compound, symmetry, system, theory, remark, result, lab value
Sr3Pt3Ge, C2/m, -, r2SCAN meta-GGA, -, plasma energy ħω_p 2.80 eV; Fermi-surface rms average of v_F 4.59 ×10⁵ m/s; ρ_0 × λ 30.6 ×10⁻¹⁶ Ω m²; lowest Drude plasma frequency 2.02 eV; max. plasma freq. 3.57 eV; product of resistivity and electron mean free path along the most favourable axis 20.7 ×10⁻¹⁶ Ω m², -
Sb2Te3 monolayer supported on Re(0001), -, -, r2SCAN+rVV10, -, work per unit area to rigidly separate the interface 1.74 J/m2; vertical distance between the monolayer and the surface 2.44 Å; contact work function 4.98 eV; change in vacuum level upon adsorption of the 2D material -0.665 eV, -
U2PdGa3, "P6/mmm, no. 191", -, r2SCAN meta-GGA, -, ΔH_f -0.47 eV/atom, -
KCmS2, R-3m, -, r2SCAN+rVV10, -, number of electrons in occupied 3p states per K atom 6.0; occupied K 3p band center relative to the valence band maximum -12.91 eV; per-atom curium 6d orbital population (occupied states) 1.8; per-atom curium 5f orbital population (occupied states) 7.1; centroid of the occupied Cm 5f PDOS (VBM set to zero) -2.06 eV; number of electrons in occupied 3p states per S atom 4.8, -
MnSc2TiO6, "P2_1/c, no. 14", -, r2SCAN+U, -, energy separation to the next valence band of the same spin 0.00 eV, -
Hf4AgGa, I422, -, PET-MAD-S 1.6 (machine-learned potential), -, ΔH_f -0.22 eV/atom, -
calcium magnesium silicide, "Pnma, no. 62", -, r2SCAN meta-GGA, -, V_zz at the Ca nucleus 1.24 ×10²¹ V/m²; η of the EFG at Ca 0.26; magnitude of the Ca quadrupole coupling constant 1.23 MHz; highest nuclear quadrupole resonance frequency of calcium 0.261 MHz; V_zz at the Mg nucleus 0.51 ×10²¹ V/m²; η of the EFG at Mg 0.35, -
C14H12N2S4, "P2_1/c, no. 14", -, r2SCAN meta-GGA, -, r2SCAN E_g w/o SOC 3.36 eV, -
KAlSe2, "R-3m, no. 166", -, SCAN, -, ΔH_f -1.17 eV/atom, -
SrY2Ga2O7, "I4/mmm, no. 139", -, HSE06 hybrid DFT, -, theoretical band gap 3.20 eV, -
Ti2Cu3, P4/nmm, "neutral Ti vacancy, site 2c at 0.25 0.25 0.65, Ti-rich", r2SCAN meta-GGA, -, E_f 2.36 eV, -
Y2InSi, "P2_1/m, no. 11", -, r2SCAN meta-GGA, -, mean Bader charge on yttrium atoms 1.56 e; mean Bader charge on indium atoms -1.32 e; mean Bader charge on silicon atoms -1.80 e, -
Y2Co7, "R-3m, no. 166", -, r2SCAN meta-GGA, -, closest Co–Co contact distance 2.36 Å; d_NN(Y–Co) 2.90 Å, -
Nb3Au2, "I4/mmm, no. 139", -, r2SCAN meta-GGA, -, Nb 4d contribution to N(E_F) in states per eV per Nb atom 0.71; Au 5d contribution to N(E_F) in states per eV per Au atom 0.14, -
PtGeSeS2, "C2/m, no. 12", -, r2SCAN+rVV10, -, "Pugh's ratio B/G 1.99; longitudinal sound velocity 2.88 km/s; S-wave velocity V_S 1.58 km/s; average elastic wave velocity v_m 1.76 km/s; θ_D 185 K; κ_L,min 0.42 W/m·K", -
a-IZO (In:Zn = 92:8), -, -, r2SCAN with HSE06's shift, a learned potential made the glass, n (λ = 633 nm) 2.166, -
Ca3Ag3Sb2As, P-62m, -, r2SCAN meta-GGA, -, ΔH_f -0.82 eV/atom, -
Na4Ba2SrAs4, "Immm, no. 71", -, r2SCAN+rVV10, -, V_zz at the Na nucleus 0.46 ×10²¹ V/m²; η of the EFG at Na 0.88; magnitude of the Na quadrupole coupling constant 1.16 MHz; highest nuclear quadrupole resonance frequency of sodium 0.650 MHz; V_zz at the Ba nucleus -3.30 ×10²¹ V/m²; η of the EFG at Ba 0.94, -
LaNiAgGa, "R3m, no. 160", -, r2SCAN meta-GGA, without LO-TO splitting, maximum zone-center phonon frequency (no LO-TO splitting) 196 1/cm, -
CsEuW2O8, "C2/c, no. 15", -, r2SCAN meta-GGA, -, average Bader volume of Cs 28.8 Å^3; average Bader volume of Eu 15.2 Å^3; average Bader volume of W 9.2 Å^3; average Bader volume of O 13.4 Å^3, -
CaAgAsO4, "I-4, no. 82", -, r2SCAN meta-GGA, -, r2SCAN E_g w/o SOC 2.21 eV, -
Ba2PdPtSn4, "Amm2, no. 38", -, r2SCAN meta-GGA, -, d_NN(Pd–Sn) 2.77 Å; d_NN(Pt–Sn) 2.77 Å; d_NN(Ba–Sn) 3.52 Å, -
RbCr3S5, C2/m, -, r2SCAN meta-GGA, -, theoretical band gap 1.34 eV, -
GdMoO4Br, "P-1, no. 2", -, r2SCAN meta-GGA, -, d ln M/d ln V 0.01; incompressibility K 53.8 GPa, -
barium metasilicate, "R-3m, no. 166", -, r2SCAN meta-GGA, -, ΔH_f -2.99 eV/atom, BaSiO3 (P212121): formation enthalpy = -3.3655 eV/atom (298 K)
MgScNi4, "F-43m, no. 216", -, vdW-DF-C09, -, N(E) within ~0.2 eV of E_F 0.820 states/eV per atom, -
Cs2Zn3NpF12, R-3m, -, r2SCAN+U, -, magnitude of the Zn quadrupole coupling constant 21.9 MHz; highest nuclear quadrupole resonance frequency of zinc 6.50 MHz, -
NbFeB, "P-62m, no. 189", -, r2SCAN meta-GGA, -, net spin moment 0.12 μB/atom, -
WAu5, "P-62m, no. 189", -, PET-OMat-S (machine-learned potential), without LO-TO splitting, maximum zone-center phonon frequency (no LO-TO splitting) 150 1/cm, -
Na2CoGeO4, "Pc, no. 7", -, r2SCAN+U, -, V_zz at the Co nucleus -0.84 ×10²¹ V/m²; η of the EFG at Co 0.79; magnitude of the Co quadrupole coupling constant 8.54 MHz; highest nuclear quadrupole resonance frequency of cobalt 1.71 MHz; V_zz at the Ge nucleus -0.71 ×10²¹ V/m²; η of the EFG at Ge 0.40, -
type-I clathrate Ba4Ga3Si20, -, -, r2SCAN meta-GGA, -, ΔH_f -0.23 eV/atom, -
BaLaTcN4, "P2_1/m, no. 11", -, r2SCAN meta-GGA, -, formation energy relative to the convex hull 0.0 meV per atom; cohesive energy E_c 5.47 eV/atom; mass per unit volume 5.50 g/cc, -